LDA predicts that LuPtSn (F-43m, #216) has a bulk modulus B_0 of 120 GPa. r2SCAN predicts that Sc2Zr (R32, #155) has a lightness (L*) of 79, an a* coordinate in CIELAB color space of 3, a CIELAB b* of -2 and a chroma C* of 4. PBEsol gives a (010) film of TiW2NbO8 (about 10 Å thick (on the ordered crystal's own axes)) a calculated bandgap energy of 0.00 eV. r²SCAN+rVV10 shifted to the HSE06 gap predicts that Rb3SmTb2S6 (C2/m, #12) has an index of refraction at 589 nm for light polarized perpendicular to the ab-plane of 2.18, a refractive index n_a at 589 nm of 2.30 and a refractive index n_b at 589 nm of 2.30. As measured, Be4B (P4/nmm) has a formation enthalpy of -18.8 kcal/mol (298 K). PBE0 predicts that Be4B (P4/nmm, #129) has a heat of formation of -0.01 eV/atom. r2SCAN gives K3NaOs2O8 (P-3m1) a NN Os–O separation of 1.77 Å, a NN Na–O separation of 2.35 Å and a NN K–O separation of 2.54 Å. PET-OMat-S+D3(BJ) (machine-learned potential) gives a neutral Li vacancy (V_{Li}) in K3LiIrO4 (C2/c, #15) (36-atom cell, from the pure elements) an energy of formation of 3.08 eV. HSE06 + SOC gives electrons in Ge2Sb2Se5 (P-3m1, #164) a Seebeck coefficient (1e+18 cm⁻³ doping, 900 K) of -50 μV K⁻¹, a Seebeck coefficient (1e+19 cm⁻³ doping, 900 K) of -288 μV K⁻¹ and a Seebeck coefficient (1e+20 cm⁻³ doping, 900 K) of -198 μV K⁻¹. r²SCAN+rVV10 predicts that In3S4 (C2/m, #12) (on the lattice of Bi3S4) has a density of states within about 0.2 eV of the Fermi energy of 0.169 states/eV per atom. r2SCAN gives La2Pt3In4 (Pnma) a D(E_F) of 0.44 per eV per atom. r2SCAN predicts that La2Pt3AgGe4 (P-4m2, #115) has a real permittivity ε′ at 633 nm of -0.81 and an imaginary part of the dielectric constant at a wavelength of 633 nm of 12. HSE06 predicts that Na2PuF8 (I4/mmm, #139) has a calculated smallest valence-to-conduction band separation at the same k-point of 2.71 eV.